First-principles data

Ni2Ca (space group #191)
functional: r²SCAN
conventional cell volume (Z = 1): 53.16 Å³

Au2Se (space group #164)
functional: PBEsol
unit cell volume (Z = 1): 58.39 Å³

Sn2Ge3SiN8 (space group C2)
functional: MACE-MPA-0+D3(BJ) (machine-learned potential)
volume of the unit cell: 345.8 Å³
number of atoms in the cell: 28

VKRb2F7 (space group #127)
functional: PBE+U
unit cell volume (22 atoms): 405.7 Å³

GaInZn4Sr2Ge2 (space group #38)
functional: HSE06
cell volume: 429.2 Å³
number of formula units Z: 2
volume per atom: 21.46 Å³

Sn2Au2CaBa (space group #164)
functional: r²SCAN
cell volume V: 163.0 Å³
number of formula units Z: 1

PdTa4 (space group #69)
functional: PBEsol
unit-cell volume (Z = 4): 339.5 Å³

W2N (space group R-3m)
functional: LDA
cell volume V (hexagonal axes): 106.3 Å³
number of formula units Z: 3

SnCuSb (space group #156)
functional: PBEsol
unit cell volume (Z = 1): 66.40 Å³

Fe2BaSe3 (space group #62)
functional: MS2
cell volume V: 598.1 Å³
number of atoms in the cell: 24

cesium strontium trifluoride (space group #62)
functional: r²SCAN
volume of the unit cell (20 atoms): 428.8 Å³
volume per atom: 21.44 Å³

CuTi5 (space group #123)
functional: r²SCAN
volume of the conventional unit cell: 97.64 Å³
number of atoms in the cell: 6